compound & space group & theory & result \\
\hline
Ca2InGaSe5 & Cmc21 & r2SCAN + spin-orbit coupling & spin splitting ΔE$_{VB}$ 0.00 meV; valence-band spin-splitting constant 0.10 eV Å; conduction-band spin splitting Δ$_c$ 0.00 meV; conduction-band spin-splitting coefficient α 0.20 eV Å \\
KTaSiO$_5$ & C2/c, No. 15 & r2SCAN + spin-orbit coupling & spin splitting ΔE$_{VB}$ 0.00 meV; valence-band spin-splitting constant 0.00 eV Å; conduction-band spin splitting Δ$_c$ 0.00 meV; conduction-band spin-splitting coefficient α 0.00 eV Å \\
TlTaWO$_6$ & Ima2, No. 46 & r2SCAN + spin-orbit coupling & spin splitting ΔE$_{VB}$ 15 meV; conduction-band spin splitting Δ$_c$ 53 meV \\
RhAsS & Pmn2$_1$, No. 31 & r2SCAN + spin-orbit coupling & spin splitting ΔE$_{VB}$ 20 meV; conduction-band spin splitting Δ$_c$ 0.00 meV \\